We ran HSE06 with spin–orbit coupling on electrons as charge carriers in Ca$_{2}$In$_{2}$S$_{5}$ (P$\bar{3}$m1) and found that its Seebeck coefficient at 900 K (doping 1e+18 per cm³) is -466 μV/K, its Seebeck coefficient at 900 K (doping 1e+19 per cm³) is -271 μV/K and its Seebeck coefficient at 900 K (doping 1e+20 per cm³) is -100 μV/K.
When C8H8OS (P21/c) is calculated with r²SCAN with spin–orbit coupling, the r2SCAN gap with the coupling is 2.16 eV.
We ran r2SCAN on Zr$_{2}$Fe$_{3}$Sn (P6$_{3}$/mmc) and found that its states at Fermi level with spin-orbit coupling is 0.50 per eV per atom.
We ran r2SCAN on YIn$_{5}$As$_{6}$ (Cm) and found that its volume is 29 Å³/atom.
We ran r2SCAN on Ni$_{3}$RhGe$_{2}$ (Pmc2$_{1}$) and found that its interband ε2 (3 eV) is 13 and its interband ε2 (5 eV) is 10.
We ran HSE06 on the Sr-F pair ($\mathrm{Sr_{Hf}}$–$\mathrm{F_{O}}$) in HfZrO$_{4}$ (Pc) (an ordered alloy) (remark: the host may rearrange around F_O–Sr_Hf(+2); the host may rearrange around Sr_Hf(+2)) and found that its binding energy (positive if they attract) (Fermi level at the host's own trapped hole's level) is 0.13 eV.
We ran r²SCAN+rVV10 on trigonal SrZn$_{2}$As$_{2}$(0001)/trigonal Ac$_{2}$O$_{3}$(0001) and found that its work of separation is 1.53 J/m², its shortest distance across is 2.05 Å and its interface dipole is 1.97 eV.
When the Na$_{3}$Y(CO$_{3}$)$_{3}$ (010) surface (Ama2) (outermost layer O, subsurface O and NaCO, from the bulk band edges) is calculated with r2SCAN, the surface electron affinity is 0.7 eV.
We ran r²SCAN+rVV10 on Ca7SBr12 (R-3) and found that its formation energy is -2.3 eV/atom.
We ran r²SCAN+U+rVV10 on RbAg$_{2}$MnBr$_{6}$ (P1) and found that its magnetisation is 0.19 T and its spin polarisation at Fermi level is 13 %.
We ran r²SCAN+rVV10 on C$_{4}$H$_{10}$N$_{2}$S (P2$_{1}$/c) and found that its distance to the next valence band is 0.00 eV.
We ran r2SCAN on Al$_{4}$SiC$_{4}$ (P6$_{3}$mc) (at 300 K) and found that its lattice thermal conductivity is 28 W/(m K), its isotopically pure lattice thermal conductivity is 29 W/(m K), its lattice thermal conductivity in 100 nm grains is 17 W/(m K), its lattice thermal diffusivity is 12 mm²/s, its isochoric heat capacity is 2.35 MJ/(m³ K) and its heat capacity weighted anharmonic linewidth percent of frequency is 0.89.
When Zn2Ga2O5 (R3m) (-1.5% biaxial strain in the (10-10) plane) is calculated with HSE06, the calculated smallest direct gap is 3.064 eV, the energy relative to the unstrained cell is 3.611 meV/atom and the mean in-plane stress, positive in tension is -3.530 GPa.
We ran r²SCAN+rVV10 on La4FeSb2Se10 (Pbcm) and found that its largest spin moment within a sphere is 3.24 μB and its best other order less best altermagnet is -15 meV per magnetic atom.
When C$_{17}$H$_{14}$N$_{4}$OS (P$\bar{1}$) is calculated with r²SCAN+rVV10, the energy above hull is 239 meV/atom, the cohesive energy is 5.13 eV/atom and the density is 1.52 g/cm³.
We ran r²SCAN with spin–orbit coupling on Ni$_{2}$PdPt$_{8}$ (C2/m) and found that its magnetic hardness parameter is 3.58, its bound on the energy product is 21 kJ/m³ and its spin magnetisation is 0.32 T.